Crystal, Case, Theory, Remark, "Electron mobility μe along the most favorable axis, from full electron–phonon matrix elements [cm²/Vs]", "Electron mobility perpendicular to the c axis in a tetragonal, trigonal or hexagonal crystal [cm²/Vs]", "Electron mobility along the c axis of a tetragonal, trigonal or hexagonal crystal [cm²/Vs]", Electron weighted mobility μw [cm²/Vs], τm (electrons) [fs]
3R-WSe2, carriers: electrons, "PBEsol, with HSE06's band energies", not converged, 920, 890, 920, 1000, 250